Ge4SeTe3 (R3m), mobile holes (h⁺)
functional: r²SCAN + SOC
remark: The undoped crystal's own electrons and holes change the coefficient by 10 μV/K or more up to 10¹⁹ per cm³ at 600 K and up to 10²⁰ at 900 K, and the second set's often at heavier doping and lower temperature too. Those values hang on the gap, and on giving electrons and holes the same relaxation time. r2SCAN usually makes a gap too narrow. HSE06 gives these bands a gap of 0.42 eV
600 K Seebeck coefficient when doped to 1e+18 carriers per cubic centimeter: 186 μV K⁻¹
600 K Seebeck coefficient when doped to 1e+19 carriers per cubic centimeter: 343 μV K⁻¹
600 K Seebeck coefficient when doped to 1e+20 carriers per cubic centimeter: 216 μV K⁻¹
600 K Seebeck coefficient when doped to 1e+21 carriers per cubic centimeter: 64 μV K⁻¹

Ag4Ba3Ge4 (Immm)
functional: DFT (r2SCAN)
interband contribution to ε2 at 3 eV: 9.8
interband contribution to ε2 at 5 eV: 6.3

CuMg6Rh2 (P42/mnm)
functional: DFT (r2SCAN)
elastic modulus c11: 131 GPa
elastic modulus c12: 38.4 GPa
elastic modulus c13: 60.5 GPa
elastic modulus c33: 116 GPa
elastic modulus c44: 48.6 GPa
elastic modulus c66: 5.9 GPa

FeSi5 (I4/mcm)
functional: MS-PBEl
near-Fermi-level density of states (DOS, window half-width ≈ 0.4 eV): 0.466 states/eV per atom

La16Ni8O33 (I-4)
functional: r²SCAN+U
bulk modulus K: 133 GPa

Ni2Pt (C2/m)
functional: DFT (r2SCAN)
magnetic moment: 0.7 μB per atom

AgLaO2 (R-3m)
functional: MS2
computed electronic band gap: 3.0 eV

CN3Ti8 (C2/m)
functional: DFT (r2SCAN)
Vzz(C): 0.17 ×10²¹ V/m²
asymmetry parameter of the electric field gradient at C: 0.00